Simulation summary

Task: estimate the PBEsol result for In3PAsSb in Cm.
Answer: unit cell volume (Z = 4) 700.7 Å³